Compound & Space group & Method & Result \\
\hline
AlHfPt & P-62m & r2SCAN & mean Bader basin volume (Hf) 13.7 Å³; mean Bader basin volume (Pt) 31.2 Å³; mean Bader basin volume (Al) 7.3 Å³ \\
Mg4Zr & I4/mmm & r2SCAN & mean Bader basin volume (Mg) 18.0 Å³; mean Bader basin volume (Zr) 39.3 Å³ \\
Mn2MoP12 & C2/c & r2SCAN & mean Bader basin volume (Mo) 14.1 Å³; mean Bader basin volume (Mn) 9.6 Å³; mean Bader basin volume (P) 15.3 Å³ \\
Al24Er4Pt9 & P-1 & r2SCAN & mean Bader basin volume (Er) 16.1 Å³; mean Bader basin volume (Pt) 37.9 Å³; mean Bader basin volume (Al) 8.9 Å³ \\
CoO6Sr4 & R-3c & r²SCAN+U & mean Bader basin volume (Sr) 16.4 Å³; mean Bader basin volume (Co) 7.1 Å³; mean Bader basin volume (O) 14.0 Å³ \\
Cu3Ga2Ti4 & C2/m & r2SCAN & mean Bader basin volume (Ti) 11.6 Å³; mean Bader basin volume (Cu) 16.0 Å³; mean Bader basin volume (Ga) 18.3 Å³ \\
CaNb3S6 & P6_322 & r2SCAN & mean Bader basin volume (Ca) 14.1 Å³; mean Bader basin volume (Nb) 13.1 Å³; mean Bader basin volume (S) 26.0 Å³ \\
CaCuSn4 & Cmcm & r2SCAN & mean Bader basin volume (Ca) 15.4 Å³; mean Bader basin volume (Cu) 16.2 Å³; mean Bader basin volume (Sn) 29.7 Å³ \\
Sc4NiZn2Ga & R-3m & r2SCAN & mean Bader basin volume (Sc) 11.8 Å³; mean Bader basin volume (Ni) 24.0 Å³; mean Bader basin volume (Zn) 22.4 Å³; mean Bader basin volume (Ga) 25.8 Å³ \\
C10H16N4O8P2 & P-1 & r²SCAN+rVV10 & mean Bader basin volume (C) 9.6 Å³; mean Bader basin volume (H) 3.3 Å³; mean Bader basin volume (P) 2.9 Å³; mean Bader basin volume (O) 17.6 Å³; mean Bader basin volume (N) 14.8 Å³ \\
YAg4Zn2 & I4/mmm & r2SCAN & mean Bader basin volume (Y) 16.0 Å³; mean Bader basin volume (Ag) 20.3 Å³; mean Bader basin volume (Zn) 14.7 Å³ \\
Fe4CoPt3 & I4/mmm & r2SCAN & mean Bader basin volume (Fe) 10.3 Å³; mean Bader basin volume (Co) 11.7 Å³; mean Bader basin volume (Pt) 18.1 Å³ \\
AgAu5Mg2 & Pbam & r2SCAN & mean Bader basin volume (Mg) 5.7 Å³; mean Bader basin volume (Ag) 17.7 Å³; mean Bader basin volume (Au) 21.9 Å³ \\
Ti4VN5 & C2/m & r2SCAN & mean Bader basin volume (Ti) 7.6 Å³; mean Bader basin volume (V) 8.1 Å³; mean Bader basin volume (N) 11.1 Å³ \\
Au2Ge2MgSr & P-3m1 & r2SCAN & mean Bader basin volume (Sr) 19.4 Å³; mean Bader basin volume (Mg) 6.0 Å³; mean Bader basin volume (Au) 28.1 Å³; mean Bader basin volume (Ge) 22.7 Å³ \\
Ba2InSnO6 & Fm-3m & r2SCAN & mean Bader basin volume (Ba) 22.6 Å³; mean Bader basin volume (In) 10.9 Å³; mean Bader basin volume (Sn) 9.4 Å³; mean Bader basin volume (O) 13.7 Å³ \\
C2H6N4O4PRb & Fdd2 & r²SCAN+rVV10 & mean Bader basin volume (Rb) 25.8 Å³; mean Bader basin volume (C) 4.2 Å³; mean Bader basin volume (P) 3.2 Å³; mean Bader basin volume (O) 17.0 Å³; mean Bader basin volume (N) 15.7 Å³; mean Bader basin volume (H) 2.6 Å³ \\
Bi2InS4 & Pbam & r2SCAN & mean Bader basin volume (Bi) 25.0 Å³; mean Bader basin volume (In) 15.4 Å³; mean Bader basin volume (S) 26.9 Å³ \\
AlMg5Pd6 & Immm & r2SCAN & mean Bader basin volume (Mg) 5.5 Å³; mean Bader basin volume (Pd) 25.0 Å³; mean Bader basin volume (Al) 7.8 Å³ \\
CoCuO6Te & Pc & r²SCAN+U & mean Bader basin volume (Cu) 7.4 Å³; mean Bader basin volume (Co) 7.2 Å³; mean Bader basin volume (Te) 8.6 Å³; mean Bader basin volume (O) 11.1 Å³ \\
Rb3Ag2HP4O14 & P-1 & r2SCAN & mean Bader basin volume (Rb) 25.2 Å³; mean Bader basin volume (Ag) 17.7 Å³; mean Bader basin volume (H) 1.1 Å³; mean Bader basin volume (P) 3.0 Å³; mean Bader basin volume (O) 16.6 Å³ \\
Rb2(OH)I & P21/m & r²SCAN+rVV10 & mean Bader basin volume (Rb) 29.1 Å³; mean Bader basin volume (O) 21.4 Å³; mean Bader basin volume (H) 4.2 Å³; mean Bader basin volume (I) 59.2 Å³ \\
germania & Ima2 & r2SCAN & mean Bader basin volume (Ge) 7.8 Å³; mean Bader basin volume (O) 18.2 Å³ \\
Ag4Ge2Sc3Si2 & Immm & r2SCAN & mean Bader basin volume (Sc) 12.2 Å³; mean Bader basin volume (Ag) 19.1 Å³; mean Bader basin volume (Ge) 24.6 Å³; mean Bader basin volume (Si) 17.7 Å³ \\